Calculated properties

V4C2P (Cmcm); DFT-r2SCAN; width of the hyperbolic region 0.00 eV; interband ε<sub>2</sub> averaged over 800–2500 nm 51
Mg<sub>3</sub>Sc<sub>2</sub>TaN<sub>6</sub> (C2/m); DFT-r2SCAN; width of the hyperbolic region 0.00 eV; interband ε<sub>2</sub> averaged over 800–2500 nm 6.9